Calculated properties

MACE-MPA-0 (machine-learned potential) gives WIr₂Co (#38) a unit cell volume of 221.2 Å³ and a number of atoms in the cell of 16.
GGA-PBE gives La₃ScIn₂ (#164) a cell volume V (Z = 1) of 185.5 Å³.